Calculated properties

Formula; Symmetry; Method; Result
Li2Fe5S8; P1; DFT-r2SCAN; volume of the unit cell (Z = 1) 306.1 Å³
Sb₂Ga₂N₃As; #8; DFT (LDA); "cell volume 294.4 Å³; number of formula units Z 2; volume per atom 18.40 Å³"
Dy3BiGe3S12; Cc; DFT-r2SCAN; volume of the conventional unit cell (Z = 4) 1670 Å³
EuAuSb (europium gold antimonide); #194; r²SCAN+rVV10; cell volume (6 atoms) 157.4 Å³
Mn2Pt2Ni7; C2/m; DFT-PBEsol; cell volume (22 atoms) 256.9 Å³
chalcopyrite CdGeP2; I-42d; PET-OMAD-S (machine-learned potential); "volume of the unit cell (16 atoms) 353.9 Å³; volume per atom 22.12 Å³"
strontium hafnate; #62; SevenNet-l3i5 (machine-learned potential); "cell volume V 277.7 Å³; number of formula units Z 4"
Ca₂CrNbO₆ (calcium chromium niobium oxide); #11; PBE+U; unit-cell volume (Z = 2) 240.0 Å³
MgSnPBi; I212121; PET-OMAD-S (machine-learned potential); "unit cell volume 475.2 Å³; number of formula units Z 4"
MnPt3O6; Cmmm; r²SCAN+U+rVV10; "volume of the conventional unit cell 226.8 Å³; number of formula units Z 2"
Ta2BC; Cmcm; DFT-r2SCAN; "conventional cell volume 181.0 Å³; number of formula units Z 4"
WMoO₆ (tungsten molybdenum oxide); #103; DFT-PBEsol; "volume of the conventional unit cell 215.5 Å³; number of atoms in the cell 16; volume per atom 13.47 Å³"
CuZrTiO5; P212121; DFT-r2SCAN; unit-cell volume (32 atoms) 354.6 Å³
diantimony pentoxide; #15; HSE06+D3; "cell volume V 313.6 Å³; number of formula units Z 4"
intermetallic Y₂ScIr₄Ga₃; #115; DFT-r2SCAN; "unit-cell volume 185.5 Å³; number of atoms in the cell 10"
Nb3S4; P63/m; DFT-r2SCAN; "cell volume 272.9 Å³; number of atoms in the cell 14; volume per atom 19.49 Å³"
CsNa₃Pa₄O₁₂ (cesium sodium protactinium oxide); #204; DFT-r2SCAN; "cell volume V 613.6 Å³; number of atoms in the cell 40"
Ba₂Mg₂AsSbF₂; #99; PET-MAD-S 1.6 (machine-learned potential); cell volume (Z = 1) 196.3 Å³
RuSi₂ (ruthenium silicide); #12; DFT-r2SCAN; "cell volume 167.0 Å³; number of formula units Z 4; volume per atom 13.92 Å³"
WMoN (tungsten molybdenum nitride); #109; DFT-PBEsol; conventional cell volume (12 atoms) 141.9 Å³
YPt3B; P4mm; DFT-r2SCAN; cell volume V (Z = 1) 79.05 Å³
Si₂GeC₂; #8; PET-OMat-S (machine-learned potential); cell volume V (Z = 4) 250.0 Å³
europium iron arsenide; #139; MACE-MPA-0 (machine-learned potential); "conventional cell volume 166.1 Å³; number of formula units Z 2"
tin(II) sulfide; #19; DFT-HSE06; "unit cell volume 423.9 Å³; number of atoms in the cell 16"